First-principles data

When LaPS (space group Pnma) (at 300 K) is calculated with r2SCAN, the phonon frequency at which cumulative κ_lat reaches 50% of the total is 74 1/cm and the phonon frequency at which cumulative κ_lat reaches 90% of the total is 183 1/cm.
When SrSbO2Br (space group Cmcm) is calculated with r2SCAN, the ΔE_hull is 0.0 meV/atom, the crystal binding energy relative to isolated atoms is 4.48 eV per atom, the calculated density is 5.31 g/cm³ and the E_form (SOC) is -2.196 eV per atom.
We ran r2SCAN on FeNi3 (space group P4/mmm) and found that its spectral reflectance R(λ) at 450 nm is 65 %, its spectral reflectance R(λ) at 550 nm is 66 %, its spectral reflectance R(λ) at 633 nm is 64 % and its spectral reflectance R(λ) at 650 nm is 64 %.
We ran r2SCAN on orthorhombic titanium niobium silicide Ti₂NbSi₆(1 1 0) surface (space group C222) (terminated by Ti over 2 Si and, on the other side, terminated by 2 Si over Si) and found that its mean surface energy γ is 2.08 J/m² and its mean tensile surface stress averaged over in-plane directions is 0.5 N/m.
When rhombohedral intermetallic Mg₂AgZn₃ (space group R3̄m) is calculated with HSE06, the calculated band gap is 0.0 eV.
When monoclinic ordered Cs₁.₅K₀.₅AuSb (space group Pm) is calculated with r²SCAN+rVV10, the electron occupation of the 5p subshell per cesium atom is 6.0, the occupied Cs 5p band center relative to the valence band maximum is -9.77 eV, the electron occupation of the 3p subshell per potassium atom is 6.0, the occupied K 3p band center relative to the valence band maximum is -15.13 eV, the electron occupation of the 5d subshell per gold atom is 9.8 and the occupied Au 5d band center relative to the valence band maximum is -3.78 eV.
When RbAlThSe4 (space group P21/m) is calculated with r²SCAN+rVV10, the zz component of the Rb electric-field-gradient tensor in its principal axis system is 2.11 ×10²¹ V/m², the η of the EFG at Rb is 0.46, the size of the Rb NMR quadrupolar coupling C_Q is 6.83 MHz, the Rb NQR frequency ν_NQR (highest line) is 3.53 MHz, the zz component of the Al electric-field-gradient tensor in its principal axis system is -1.12 ×10²¹ V/m² and the η of the EFG at Al is 0.61.
When orthorhombic Tl₃I₂Br (space group Immm) is calculated with r²SCAN with spin–orbit coupling, the spin splitting ΔE_VB is 0.00 meV, the valence-band spin-splitting strength α_v is 0.00 eV Å, the spin splitting Δ_CB is 0.00 meV and the conduction band spin splitting parameter α_c is 0.00 eV Å.
When monoclinic C₅H₉NO₂PbS (space group P2₁) is calculated with r²SCAN+rVV10, the electron occupation of the 6p subshell per lead atom is 1.2, the occupied Pb 6p band center relative to the valence band maximum is -2.53 eV, the electron occupation of the 2p subshell per carbon atom is 2.6, the occupied C 2p band center relative to the valence band maximum is -5.24 eV, the electron occupation of the 2p subshell per oxygen atom is 4.7 and the occupied O 2p band center relative to the valence band maximum is -3.72 eV.
When triclinic C₁₈H₁₈N₄O₈S₂Zn (space group P1̄) is calculated with r²SCAN+rVV10 shifted to the HSE06 gap, the index of refraction at 7° to the b-axis for a wavelength of 589 nm is 1.58, the index of refraction at 589 nm approximately perpendicular to the bc-plane is 2.03 and the refractive index at 589 nm at 16° to the c axis is 2.21.
We ran r2SCAN on Zr5CuIn4 (space group P4/mmm) and found that its N_4d(E_F) of Zr in states/(eV·Zr atom) is 0.90, its N_3d(E_F) of Cu in states/(eV·Cu atom) is 0.13, its N_5s(E_F) of In in states/(eV·In atom) is 0.022 and its N_5p(E_F) of In in states/(eV·In atom) is 0.14.
We ran r2SCAN on rhombohedral intermetallic ScTi₂Mn₉ (space group R3̄m) and found that its rigidity modulus is 74.2 GPa, its Young's modulus of elasticity is 164 GPa, its Poisson ratio (ν) is 0.10, its calculated density is 5.85 g/cm³, its bulk modulus −V(∂P/∂V) is 68.6 GPa and its A^U is 0.13.
When monoclinic intermetallic Cu₂Ag₅Au₅ (space group C2/m) is calculated with r2SCAN, the unscreened Drude plasma frequency ħω_p is 7.37 eV, the minimum unscreened plasma energy over polarizations is 7.09 eV, the plasmonic quality factor −ε_1/ε_2 at 633 nm is 4.7, the solar absorptance α_s (opaque) is 18 %, the visible transmittance T_vis at a film thickness of 10 nm is 55 % and the energy width ΔE of the hyperbolic window is 0.00 eV.
We ran HSE06 on trigonal calcium bismuth osmium oxide CaBiOsO₆ (space group P3̄1c) and found that its calculated energy gap for one spin direction is 1.98 eV.
When Cl replacing Se in 2H-tungsten diselenide is calculated with HSE06, the μ_spin(q = +1) is 0 μ_B and the μ_spin(q = 0) is 1 μ_B.
We ran r2SCAN on Au8Zn2Ge (space group Cm) and found that its calculated band gap is 0.0 eV.
We ran r2SCAN on tetragonal intermetallic Ni₄Cu (space group I4/m) and found that its electron occupation of the 3d subshell per nickel atom is 8.8, its Ni 3d-band center vs. E_F (occupied states) is -2.18 eV, its electron occupation of the 3d subshell per copper atom is 9.7 and its Cu 3d-band center vs. E_F (occupied states) is -3.10 eV.
When orthorhombic intermetallic La₂Pt₃Zn₂ (space group Cmcm) is calculated with r2SCAN, the heat of formation is -1.0 eV per atom.
When tetragonal intermetallic Nb₃Sn₂ (space group P4/mbm) is calculated with PBEsol, the atomic volume is 19 Å^3/atom.
We ran r²SCAN+rVV10 on tetragonal Rb₃Mg₂Br₂Cl₅ (space group I4/mmm) and found that its energy spacing of the two uppermost valence bands is 0.00 eV.
We ran HSE06 on N replacing O in zircon-type cerium(IV) silicate and found that its transition level ε(+/0) measured from the VBM is 1.50 eV, its transition level ε(+/0) measured down from the CBM is 1.68 eV, its transition level ε(0/-) measured from the VBM is 2.09 eV and its transition level ε(0/-) measured down from the CBM is 1.09 eV.
When rhombohedral ordered Ga₀.₅Al₀.₅Sb₀.₅As₀.₅ (space group R3m) is calculated with HSE06, the calculated band gap is 0.2 eV.
We ran r²SCAN+rVV10 on antimonselite (antimony selenide) and found that its orientation-averaged linear CTE (1000 K) is 15.5 10⁻⁶/K.
We ran r2SCAN on monoclinic CsAsF₄ (cesium tetrafluoroarsenate(III)) (space group P2₁) and found that its ΔE_hull is 0.0 meV/atom, its crystal binding energy relative to isolated atoms is 3.76 eV per atom and its calculated density is 3.76 g/cm³.